DFT results

r²SCAN run on tetragonal Sr₂Au₃Zn₄Sn (P4̄m2, #115), 119Sn Mössbauer effect finished: isomer shift at Sn nuclei (CaSnO₃ or SnO₂ standard) = 2.01 mm/s, QS(Sn) = 1.30 mm/s, principal EFG component V_zz at the Sn site = -15.7 ×10²¹ V/m², quadrupole asymmetry parameter for tin = 0.00
r²SCAN run on C16 Zr₂Rh finished: calculated band gap E_g = 0.00 eV [measured: band gap 0 eV (a metal, no gap)]
r2SCAN with HSE06 band edges run on triclinic K₃Ge(OH)S₃·H₂O (P1̄, #2), N_O, Wyckoff site 2i, x = 0.46, y = 0.51, z = 0.21 finished: zero-phonon line for electron capture in charge state 0 = 2.70 eV, relaxation energy for electron capture in charge state 0 = 1.59 eV, ⟨ħω⟩ (e⁻ capture, initial q = 0) = 43 meV, classical barrier for nonradiative electron capture in the 0 charge state = 0.19 eV, luminescence band maximum for radiative capture of an electron by the defect with charge 0 = 1.10 eV, emission bandwidth at 300 K for electron capture by a center of charge 0 = 0.75 eV
r²SCAN run on (001) tetragonal Zn₃Al₅ surface (P4/mmm, #123), outermost layer Zn, subsurface Zn and Zn finished: workfunction = 4.44 eV